Computed values

With r2SCAN, we obtain for KPtAs (P63/m) a volume of the unit cell (Z = 6) of 457.9 Å³ and a volume per atom of 25.44 Å³.
With AM05, we obtain for TiW (No. 123) a unit cell volume (Z = 1) of 32.10 Å³.
With r2SCAN, we obtain for TiCdMg2 (No. 123) a unit cell volume (Z = 1) of 78.47 Å³.
Calculations on Cd2ZnHg5S6Se2 (P1) with Stillinger-Weber (force field) yield a unit cell volume of 400.6 Å³ and a number of formula units Z of 1.
With r2SCAN, we obtain for Ag2ZnI4 (No. 82) a unit cell volume (14 atoms) of 502.7 Å³ and a volume per atom of 35.91 Å³.
With r2SCAN+U+rVV10, we obtain for CuOsBr6 (C2/m) a unit-cell volume (16 atoms) of 431.0 Å³.
Calculations on Ca2Cu2Te3 (Pnma) with r2SCAN yield a unit cell volume (28 atoms) of 738.4 Å³ and a volume per atom of 26.37 Å³.
Calculations on orthorhombic CaH2 with AM05 yield a volume of the unit cell of 138.5 Å³ and a number of atoms in the cell of 12.
With HSE06, we obtain for Y6Au4AlGa (No. 139) a conventional cell volume of 558.4 Å³, a number of formula units Z of 2 and a volume per atom of 23.27 Å³.
Calculations on PdZnF6 (No. 148) with LDA yield a volume of the conventional unit cell (hexagonal axes) of 270.5 Å³ and a number of atoms in the cell of 24.
Calculations on Cs2PdI2Cl4 (I4/mmm) with HSEsol yield a volume of the unit cell of 580.1 Å³ and a number of formula units Z of 2.
With r2SCAN+U, we obtain for CoNbF6 (P-1) a unit-cell volume of 110.5 Å³, a number of atoms in the cell of 8 and a volume per atom of 13.81 Å³.
Calculations on Al4Te2Se3 (C2/m) with r2SCAN+rVV10 yield a unit-cell volume of 404.5 Å³ and a number of formula units Z of 2.
With MACE-MPA-0 (machine-learned potential), we obtain for ZrO2 (P42/nmc) a conventional cell volume of 70.57 Å³ and a number of atoms in the cell of 6.
Calculations on FeCo4Pt (No. 191) with EAM (force field) yield a volume of the conventional unit cell (Z = 1) of 69.32 Å³.
Calculations on sulvanite Cu3NbS4 with rev-vdW-DF2 yield a unit cell volume of 163.5 Å³ and a number of formula units Z of 1.
Calculations on Ca2BiSbO6 (R-3) with r2SCAN+D3(BJ)-ATM yield a conventional cell volume (hexagonal axes, Z = 3) of 418.9 Å³.
Calculations on MnFeCo2As2 (No. 26) with r2SCAN yield a cell volume V of 154.6 Å³ and a number of atoms in the cell of 12.
Calculations on CaVPt2Sn (No. 119) with PET-OMat-S (machine-learned potential) yield a unit cell volume (Z = 2) of 208.3 Å³.
With r2SCAN+U+rVV10, we obtain for PbTiO3 (No. 148) a cell volume (hexagonal axes, Z = 6) of 457.8 Å³.
With r2SCAN, we obtain for RhCu3Be4 (No. 123) a volume of the conventional unit cell (Z = 1) of 78.88 Å³.
With r2SCAN, we obtain for YRh3P (No. 107) a cell volume V (10 atoms) of 163.4 Å³ and a volume per atom of 16.34 Å³.
With r2SCAN, we obtain for LiCaVO4 (Ima2) a volume of the unit cell (28 atoms) of 339.9 Å³.
Calculations on TaAs (No. 43) with PET-OMAD-S (machine-learned potential) yield a volume of the conventional unit cell of 273.2 Å³ and a number of formula units Z of 8.